[r2SCAN+rVV10, against HSE06's band edges] Bi4As2S3 in P-3m1, #164, interstitial cobalt atom (Co_{i}): defect's deepest level, from the nearer band edge = 0.40 eV
[r2SCAN, against HSE06's band edges] CaY2O4 in Fd-3m, Ca vacancy: defect's deepest level, from the nearer band edge = 1.76 eV